Computed values

Within r2SCAN meta-GGA, Ta$_{3}$Ru$_{4}$Cu in Pmmm, no. 47 is found to have a volume per atom of 15 Å3/atom.

Ag$_{2}$Cr$_{2}$SnS$_{6}$ in C2/m, no. 12 (at 300 K) was studied in r2SCAN meta-GGA, where its lattice thermal conductivity equals 5.8 W/(m·K), its lattice thermal conductivity κ$_{l}$ in the absence of isotopic disorder equals 5.9 W/(m·K), its phonon thermal conductivity κ$_{ph}$ in grains of size 100 nm equals 3.5 W/(m·K), its lattice thermal diffusivity α$_{L}$ equals 3.5 mm²/s, its constant-volume heat capacity equals 1.66 MJ/(m³ K) and its heat-capacity-weighted anharmonic linewidth (% of frequency) equals 3.2.